Crystal; Space group; Case; Functional; Remark; Result; observed
Hf5Hg3C4; P-3m1; -; r²SCAN+rVV10; -; volume 15.5 Å³ per atom; -
Th-Co-Ir-Ga compound Th3CoIr2Ga3; P-62m, no. 189; ISPIN = 1; r2SCAN meta-GGA; -; "density 12.44 g/cm³; cohesive energy 5.85 eV/atom; states at Fermi level 0.59 per eV per atom"; -
Ca2MnIrO6; P21/c; -; r2SCAN meta-GGA; -; volume 10.9 Å³ per atom; -
Mg2BN2H; C2/m, no. 12; -; r2SCAN meta-GGA; -; volume 16.3 Å³ per atom; -
Rb4Co2F11; I4mm; -; r²SCAN+U; -; computed band gap 1.03 eV; -
CdGeN2; R-3m, no. 166; -; GGA-PBE; doubtful: the gap is so narrow that the bands may be crossed or inverted; computed smallest direct gap 0.608 eV; -
Cu3Au-type ScPt3; -; uniaxially strained by +1.5% along [001]; GGA-PBEsol; without LO-TO splitting; top optical phonon 233 cm⁻¹; -
Ta3NbP4; C2; -; GGA-PBEsol; -; energy of formation -1.04 eV per atom; -
CeNb3O9; Ima2; -; r2SCAN meta-GGA; -; computed band gap 0.00 eV; -
GeBi2SeTe3; -; sheet; HSE06 hybrid DFT; -; computed smallest direct gap 1.298 eV; -
sodium silver bismuth sulfide NaAgBi2S4; R-3m, no. 166; -; PBEsol, harmonic; -; "top of the phonon spectrum by PBEsol 265 cm⁻¹; most imaginary phonon (negative, or 0 if there is none) by PBEsol 0 cm⁻¹; lowest optical phonon at Γ (negative if imaginary) by PBEsol 34 cm⁻¹; mean frequency of Ag's vibrations by PBEsol 70 cm⁻¹; root-mean-square displacement of Ag along one axis at 298 K by PBEsol 0.133 Å; root-mean-square displacement of Ag along one axis at 0 K by PBEsol 0.0494 Å"; -
magnesium antimonide Mg2Sb; F-43m, no. 216; -; r²SCAN, for the best-conducting or the mean polarisation; -; "photon energy at which transitions between bands give an ε2 of 1 for the best-conducting or the mean polarisation 0.95 eV; energy of the lowest plasmon for the best-conducting or the mean polarisation 1.40 eV"; -
ZnAl2O4 spinel; Fd-3m; -; r2SCAN meta-GGA; -; "density 4.62 g/cm³; energy above competing phases -66 meV/atom; cohesive energy 5.76 eV/atom"; density = 4.62 g/cm³ (gahnite, 298 K)
Y-Pt-Be compound Y2Pt3Be2; Pbam, no. 55; -; r2SCAN meta-GGA; -; "density 11.15 g/cm³; energy above competing phases 61 meV/atom; cohesive energy 5.72 eV/atom; states at Fermi level 0.64 per eV per atom"; -
ordered Sc0.5In0.5N; R3m, no. 160; -; GGA-PBE; -; lowest optical phonon at the zone centre (negative if imaginary) 108.0 cm⁻¹; -
lead aluminum oxide PbAl2O4; Ama2, no. 40; -; r²SCAN, of the electrons alone, at long wavelengths; -; "refractive index 1.861; birefringence 0.035"; PbAl2O4 (phase not stated): refractive index = 1.85 (at 589 nm, least principal value)
Eu4Ti3O10; I4/mmm; -; GGA-PBE; -; "largest atomic moment 6.66 μB; magnetisation 1.50 T; size of the spin polarisation at Fermi level 77 %; lead of parallel spins over the best other order 1 meV per magnetic atom"; -
RaAc2Te3S3; C2/m, no. 12; -; r²SCAN+rVV10; -; energy of formation -1.89 eV per atom; -
potassium niobium selenide KNbSe2; P6_3/mmc, no. 194; gap: HSE06, wavelength: 589, thickness: 500; r²SCAN+rVV10; -; computed Kane energy of the transition across the least direct gap 2.37 eV; -
manganese tantalum oxide MnTa3O5; P-1, no. 2; -; r²SCAN+U; -; "density 10.11 g/cm³; energy above competing phases 74 meV/atom"; -
zinc-blende ZnS; F-43m; at 7.5 GPa; GGA-PBEsol; doubtful; mean linear thermal expansion coefficient at 300 K 2.651 10⁻⁶/K; ZnS (zinc blende, F-43m) at ambient pressure: linear thermal expansion coefficient = 6.6 10⁻⁶/K (298 K)
cadmium manganese telluride CdMnTe2; I-42d, no. 122; -; r²SCAN+rVV10; -; "largest atomic moment 4.33 μB; magnetisation 0.00 T; lead of parallel spins over the best other order -63 meV per magnetic atom"; -
CaAlSiH; P4/nmm, no. 129; -; r2SCAN meta-GGA; -; net moment 0.00 μB per atom; -
Be-Co compound Be5Co; F-43m, no. 216; -; GGA-PBEsol; -; bulk modulus 155 GPa; -
Cd6SSe5; R3, no. 146; Sb incorporated on the Cd sublattice (Sb_{Cd}) (site 1 of 4), on 1 of 12 sublattice sites; GGA-PBEsol; doubtful; "net spin moment of the cell 0.481 μB; largest spin moment on one atom 0.101 μB"; -
W3Mo; R-3m; (0001) surface, 5.5 Å film; GGA-PBEsol; -; density of states within about 0.2 eV of the Fermi level 0.985 states/eV per atom; -
PbSi3C2Ge2; P3m1, no. 156; -; GFN1-xTB (tight binding); -; lowest optical phonon at the zone centre (negative if imaginary) 24.98 cm⁻¹; -
MgHfH4; P4/mmm; -; r2SCAN meta-GGA; -; "density 6.69 g/cm³; cohesive energy 3.27 eV/atom; states at Fermi level 0.163 per eV per atom"; -
LiGe2BN4; Pc, no. 7; -; r2SCAN meta-GGA; -; "density 4.92 g/cm³; energy above competing phases 144 meV/atom; cohesive energy 4.88 eV/atom"; -
K4AuBO3; P-6m2, no. 187; -; r²SCAN+rVV10; -; computed band gap 1.06 eV; -
alpha-NaOH; Cmcm; -; PBE0; -; computed band gap 5.36 eV; -
PdBrCl; Cc, no. 9; 1:1 superlattice; PBE+rVV10L; -; hole mass (harmonic mean over directions) 1.837 m_e; -